DFT results

* trigonal Sn<sub>3</sub>Ca<sub>9</sub>N<sub>2</sub> in P-3m1: r2SCAN magnetic moment 0.95 μB per formula unit
* MoCo3Ni4 in I4/mmm: r2SCAN magnetic moment 6.87 μB/formula unit
* Zr6MnTe2 in P-62m: LDA magnetic moment per formula unit 0.54 μB
* triclinic InBiRb<sub>2</sub>Br<sub>6</sub> in P-1: r²SCAN+rVV10 total spin moment per formula unit 0.00 μB
* orthorhombic Y<sub>3</sub>SiO in Pnma: r2SCAN total magnetic moment 1.02 μB/formula unit
* tetragonal ZnIr<sub>2</sub>Fe in P4/mmm: WC total magnetic moment 0.00 μB per formula unit
* cubic SnCoFe<sub>2</sub> in F-43m: LDA M<sub>tot</sub> 5.85 μB per formula unit
* orthorhombic Hf<sub>2</sub>NaN<sub>3</sub> in Fddd: r2SCAN magnetic moment 0.00 μB/formula unit
* FeCo3Ni2 in Amm2: HISS (remark: another spin order may be lower) total spin moment per formula unit 10.32 μB
* tetragonal Fe<sub>2</sub>PCl in P4mm: PBE (remark: another spin order may be lower) net magnetic moment 4.33 μB per formula unit
* Sc2ZrTiCo4 in P4/mmm: r2SCAN (remark: doubtful; another spin order may be lower) total magnetic moment 2.2 μB/formula unit
* trigonal CoIr in P-3m1: PBEsol (remark: other calculations of this phase find no net moment) total spin moment 1.63 μB per formula unit